crystal; symmetry; theory; result
CaMnS2O8; C2/m; r2SCAN+rVV10; unit cell volume (24 atoms) 302.7 Å³
vanadium disilicide (VSi2); Fddd; DFT-PBEsol; unit cell volume (24 atoms) 298.7 Å³
LaZrSn; I4/mmm; DFT-r2SCAN; unit cell volume (Z = 4) 352.7 Å³
SrRhPdSb2; P4/nmm; DFT-r2SCAN; "unit cell volume 227.2 Å³; number of atoms in the cell 10"
TaNbAsN; Pc; DFT-PBE; unit cell volume (8 atoms) 132.6 Å³
Cu2ZnTcO6; P1; DFT-r2SCAN; "unit cell volume 105.7 Å³; number of formula units Z 1"
Sr2Ag2In; C2/c; DFT-r2SCAN; unit cell volume (20 atoms) 566.4 Å³
LiRhHg; I4mm; DFT-r2SCAN; "unit cell volume 92.28 Å³; number of atoms in the cell 6"
Mg2CoRhNi4C2; I4/mmm; PET-OMat-S (machine-learned potential); "unit cell volume 227.9 Å³; number of atoms in the cell 20"
HgMgZn4S4Se2; Cm; DFT-PBE; "unit cell volume 546.7 Å³; number of formula units Z 2"
ScTlSe2O8; P-3m1; DFT-PBEsol; unit cell volume (12 atoms) 205.7 Å³
HfTiPd2Sn2; Pm; DFT-r2SCAN; "unit cell volume 488.4 Å³; number of atoms in the cell 24; volume per atom 20.35 Å³"
NaPoSe2; I41/amd; DFT-PBEsol; "unit cell volume (16 atoms) 424.2 Å³; volume per atom 26.51 Å³"
LiHfOs2H6; Fm-3m; DFT-r2SCAN; "unit cell volume 340.8 Å³; number of atoms in the cell 40"
Mg8RuSn2; Immm; DFT-r2SCAN; unit cell volume (Z = 2) 467.5 Å³
YAlGeO5; Pbam; DFT-HSE06; "unit cell volume (Z = 4) 337.3 Å³; volume per atom 10.54 Å³"
ScInYN3; C2/m; PET-OMat-S (machine-learned potential); "unit cell volume 316.1 Å³; number of atoms in the cell 24"
RbLiPb2Cl6; P4/mmm; DFT-PBE; "unit cell volume 364.4 Å³; number of atoms in the cell 10"
Ba4NiAu; C2/m; DFT-r2SCAN; "unit cell volume 565.7 Å³; number of atoms in the cell 12"
GaAlSe3; Cmc21; HSE06+D3; unit cell volume (Z = 4) 459.4 Å³
InGaAsP; Pmm2; DFT-PBEsol; "unit cell volume 95.83 Å³; number of atoms in the cell 4; volume per atom 23.96 Å³"
InAl5As6; P3m1; RPBE; "unit cell volume (Z = 1) 300.9 Å³; volume per atom 25.07 Å³"
Hf2ZrSnSe8; P1; DFT-PBE; "unit cell volume (Z = 1) 286.6 Å³; volume per atom 23.89 Å³"
CaSb2O4; R-3m; r2SCAN+rVV10; unit cell volume (hexagonal axes, 21 atoms) 357.8 Å³
InGaS2; Pmn21; DFT-PBEsol; "unit cell volume 170.8 Å³; number of formula units Z 2"
NdCoAl4; Pmma; DFT-PBEsol; "unit cell volume 205.0 Å³; number of atoms in the cell 12; volume per atom 17.09 Å³"
BaCaIrAgN; Imma; DFT-PBEsol; unit cell volume (20 atoms) 432.4 Å³
ThZnAsN; P4/nmm; r2SCAN+rVV10; "unit cell volume 149.0 Å³; number of atoms in the cell 8"
NbAg2; P6/mmm; MACE-MPA-0 (machine-learned potential); "unit cell volume 53.12 Å³; number of formula units Z 1"
Mo5Sn; Cmmm; MACE-MPA-0 (machine-learned potential); "unit cell volume 197.6 Å³; number of formula units Z 2"
RbKNaAuF6; F-43m; LAK; "unit cell volume 635.9 Å³; number of formula units Z 4"
SrGeF6; Fm-3m; HISS; "unit cell volume 592.8 Å³; number of formula units Z 4; volume per atom 18.52 Å³"